First-principles data

When AgInSe$_{2}$ (silver indium diselenide) (R$\bar{3}$m, rhombohedral) is calculated with DFT-r2SCAN, the unit cell volume (hexagonal axes) is 270.8 Å³, the number of atoms in the cell is 12 and the volume per atom is 22.56 Å³.